Computed values

Fe2Ni5Rh4 (C2/m) was studied in r2SCAN, where its bulk resistivity times mean free path along the axis where the product is largest equals 14.3 ×10⁻¹⁶ Ω m² and its transport spin polarization equals 52 %. SrCaNi2 (Amm2) was studied in r2SCAN, where its real permittivity ε′ at 633 nm equals -0.58 and its imaginary permittivity ε″ at 633 nm equals 15. Within r2SCAN, neutral Ag on the As site (4-fold site) in Ba2Ag4BiAs3 (P-4m2) (relative to the pure elements, supercell of 30 atoms) (remark: doubtful) is found to have an E_form of 0.17 eV. orthorhombic CsS(010) with a face-centered cubic Pt(111) overlayer was studied in r2SCAN+rVV10, where its shortest nearest-neighbour distance across the interface equals 2.24 Å and its interfacial dipole equals 2.28 eV. Ba3N2 (R-3c) was studied in HSE06, where its calculated smallest valence-to-conduction band separation at the same k-point equals 0.89 eV. Within r2SCAN, beta-Nb2C is found to have a magnetic moment of 0.00 μ_B/atom. Se on Zn's site in CdZnSe2 (R3m) was studied in r2SCAN+rVV10 with HSE06 band edges, where its ZPL position for electron capture by a center of charge +1 equals 1.38 eV, its lattice reorganization energy λ (e⁻ capture, initial q = +1) equals 0.45 eV, its average phonon energy for electron capture in charge state +1 equals 19 meV, its lower-bound Huang-Rhys factor for capture of an electron by the defect with charge +1 equals 23.3, its classical energy barrier to non-radiative electron capture by the defect in charge state +1 equals 0.48 eV and its emission peak energy for radiative electron capture in charge state +1 equals 0.93 eV. Within HSE06, CmNbO4 (P2/c) is found to have a calculated smallest valence-to-conduction band separation at the same k-point of 4.81 eV and a calculated SOC-corrected band gap of 4.17 eV. Hf2PdAl3 (R-3m) was studied in r2SCAN, where its lowest zone-centre optic mode frequency (negative when imaginary) equals 113.5 1/cm. Within r2SCAN, Li4MgZr15N20 (I4/m) is found to have a magnetic moment of 0.00 μ_B/atom. Interstitial Cu in WO3 (P2_1/c) was studied in HSE06 (remark: further charges may be stable), where its (+/2+) CTL above the VBM equals 2.08 eV and its (+/2+) CTL below the CBM equals 1.00 eV. Within r2SCAN+rVV10, the (110) facet of Ga4SbAs3 (P-43m) (top layer Ga2SbAs, then Ga2As2 and, on the other side, top layer Ga2As2, then Ga2SbAs) is found to have an average surface energy of the two slab faces of 0.77 J m-2 and a half the trace of the mean surface stress tensor (tensile positive) of 0.6 N/m. The (110) facet of Al2SiS (I-42d) (3.9 Å thick layer) was studied in HSE06+BSE, where its binding energy of the lowest Q = 0 exciton equals 0.938 eV and its E_opt (first bright exciton) equals 1.349 eV. ScInTe3 (R3m) was studied in DD-r2SCANH with spin-orbit coupling, where its calculated E_gap equals 1.08 eV. Within HSE06, Cs3NaTc2O8 (C2/m) is found to have a calculated E_gap of 1.83 eV. ScAg2Zn (Fm-3m) was studied in r2SCAN, where its shear modulus of elasticity equals 22.6 GPa, its Young's modulus of elasticity equals 63.0 GPa, its transverse contraction ratio equals 0.39, its volumetric mass density equals 7.78 g/cm3, its bulk modulus −V(∂P/∂V) equals 98.2 GPa and its elastic anisotropy index Aᵁ equals 3.6.